Computed values

[r²SCAN+rVV10] KCeZnTe3 [Cmcm]: mean net atomic charge of K from Bader analysis = 0.82 e, mean net atomic charge of Ce from Bader analysis = 1.70 e, mean net atomic charge of Zn from Bader analysis = 0.50 e, mean net atomic charge of Te from Bader analysis = -1.01 e